Calculated properties

| compound | symmetry | system | functional | result |
|---|---|---|---|---|
| Nb6O13 | C2/m | - | DFT-r2SCAN | energy above the convex hull 32 meV atom⁻¹; cohesive energy Ec 6.77 eV atom⁻¹; DOS(EF) 0.35 per eV per atom; bare Sommerfeld coefficient 15.8 mJ/(mol K²); mass density 4.90 g/cc |
| Ag3 Sn1 Sr2 | Pmc2₁ | - | DFT-r2SCAN | energy above the convex hull 34 meV atom⁻¹; cohesive energy Ec 2.98 eV atom⁻¹; DOS(EF) 0.63 per eV per atom; bare Sommerfeld coefficient 8.88 mJ/(mol K²); mass density 6.43 g/cc; E_form (SOC) -0.399 eV atom⁻¹ |
| Pb1 Pd7 | Fm3̄m | constrained to the Ag₇Pb lattice | PBEsol+DMFT | electronic specific-heat coefficient γ 21.864 mJ/(mol K²) |
| Cr1 Mo5 W4 | P4/mmm | - | DFT-r2SCAN | energy above the convex hull 61 meV atom⁻¹; cohesive energy Ec 6.30 eV atom⁻¹; DOS(EF) 0.52 per eV per atom; bare Sommerfeld coefficient 12.3 mJ/(mol K²); mass density 13.69 g/cc; E_form (SOC) 0.061 eV atom⁻¹ |
| AuSn with 2/10 of the Au sublattice occupied by Fe | - | - | DFT-r2SCAN | (V_compound − V_elements)/V_elements 0.533 %; formation energy relative to the pure elements -0.123 eV/atom; reaction energy for formation from competing phases 0.044 eV/atom |
| CsCl-type CoGa | - | - | PBEsol+DMFT | electronic specific-heat coefficient γ 3.718 mJ/(mol K²) |
| CaPaV2O8 | I-4m2 | - | DFT-r2SCAN | energy above the convex hull 22 meV atom⁻¹; cohesive energy Ec 6.53 eV atom⁻¹; DOS(EF) 0.31 per eV per atom; bare Sommerfeld coefficient 8.8 mJ/(mol K²); mass density 5.13 g/cc; E_form (SOC) -3.158 eV atom⁻¹ |
| Al12 Mg16 Sr1 | R3m | - | DFT-r2SCAN | energy above the convex hull 24 meV atom⁻¹; cohesive energy Ec 2.53 eV atom⁻¹; DOS(EF) 0.31 per eV per atom; bare Sommerfeld coefficient 21.2 mJ/(mol K²); mass density 2.25 g/cc |
| C2 Se1 Te3 Y6 | C2/m | - | DFT-r2SCAN | energy above the convex hull 0.0 meV atom⁻¹; cohesive energy Ec 5.47 eV atom⁻¹; DOS(EF) 0.40 per eV per atom; bare Sommerfeld coefficient 11.3 mJ/(mol K²); mass density 5.91 g/cc; E_form (SOC) -1.356 eV atom⁻¹ |
| Au3 Ba6 Sn1 | P2₁/m | - | DFT-r2SCAN | energy above the convex hull 65 meV atom⁻¹; cohesive energy Ec 3.23 eV atom⁻¹; DOS(EF) 0.68 per eV per atom; bare Sommerfeld coefficient 16.1 mJ/(mol K²); mass density 5.94 g/cc; E_form (SOC) -0.648 eV atom⁻¹ |
| Zr4SnSi | P4/mcc | - | DFT-r2SCAN | energy above the convex hull 63 meV atom⁻¹; cohesive energy Ec 5.77 eV atom⁻¹; DOS(EF) 0.45 per eV per atom; bare Sommerfeld coefficient 6.30 mJ/(mol K²); mass density 6.69 g/cc; E_form (SOC) -0.654 eV atom⁻¹ |
| tetragonal TaRu | - | (100) biaxial strain, ε = -1% | PBEsol+DMFT | electronic specific-heat coefficient γ 5.062 mJ/(mol K²) |
| LiZnPO4·H2O | Pna21 | - | DFT-r2SCAN | vibrational entropy at 50 K 14 J/(mol K); vibrational entropy at 100 K 46 J/(mol K); vibrational entropy at 200 K 108 J/(mol K); vibrational entropy at 298 K 163 J/(mol K); vibrational entropy at 600 K 288 J/(mol K); vibrational entropy at 1000 K 396 J/(mol K) |
| germanium antimonide (GeSb) | C2/m | - | r²SCAN+rVV10 | constant-volume heat capacity (Cv, 50 K) 19.2 J/(mol K); constant-volume heat capacity (Cv, 100 K) 34.4 J/(mol K); constant-volume heat capacity (Cv, 200 K) 44.8 J/(mol K); constant-volume heat capacity (Cv, 298 K) 47.4 J/(mol K); constant-volume heat capacity (Cv, 600 K) 49.2 J/(mol K); constant-volume heat capacity (Cv, 1000 K) 49.6 J/(mol K) |
| Cu1 Ni2 Sb1 | Fm3̄m | - | DFT-r2SCAN | energy above the convex hull 67 meV atom⁻¹; cohesive energy Ec 4.00 eV atom⁻¹; DOS(EF) 0.47 per eV per atom; bare Sommerfeld coefficient 4.40 mJ/(mol K²); mass density 9.67 g/cc; E_form (SOC) -0.057 eV atom⁻¹ |
| Co1 Cu10 Ni1 | C2/m | - | PBEsol+DMFT | electronic specific-heat coefficient γ 45.31 mJ/(mol K²) |